Calculated properties

trigonal Sb4Te5 (space group P-3m1)
functional: vdW-DF-cx
V/N: 31.1 Å3/atom

tetragonal GaCu2BS4 (space group I-4), [100] axis strained uniaxially by +1.5%
functional: DFT (PBEsol)
strain energy: 0.981 meV per atom
uniaxial stress (+ tensile, − compressive): 1.329 GPa

Sr3Ag2Sn3 (space group Cmcm)
functional: r2SCAN meta-GGA
absorption cross section per particle volume (C_abs/V) for a small sphere immersed in water, 400 to 700 nm: 17 μm²/μm³
absorption cross section per particle volume (C_abs/V) for a small sphere immersed in water, 700 to 1350 nm: 6.2 μm²/μm³

gamma-GaSe, neutral gallium vacancy (V_Ga), 3a site (0, 0, 0.1), Ga-rich conditions
functional: r²SCAN+rVV10
formation energy before relaxation: 3.54 eV

cubic TiPdBa2O6 (space group Fm-3m)
functional: r2SCAN meta-GGA
bulk elastic modulus: 170 GPa

(1 3 1) monoclinic Sc12C5S7 surface (space group P2/m)
functional: r2SCAN meta-GGA
WF: 3.18 eV

triclinic WFe2Li4TeO12 (space group P1)
functional: r²SCAN+U
AFM–PM transition temperature TN: 61 K
magnetic transition temperature from mean-field theory (MFT): 81 K
ΘCW: -27 K
energy width of the spin-wave spectrum: 15 meV
highest magnon speed: 4.1 km s⁻¹
minimum magnon velocity v_min: 3.0 km s⁻¹

cubic Al4CoZnO8 (space group F-43m)
functional: r²SCAN+U
thermal-conductivity-weighted median phonon mean free path Λ50 at 300 K (Boltzmann transport, r2SCAN with Hubbard U): 106.2 nm
r2SCAN+U BTE 4ph share of heat-carrying phonon scattering at T = 300 K: 3.0 %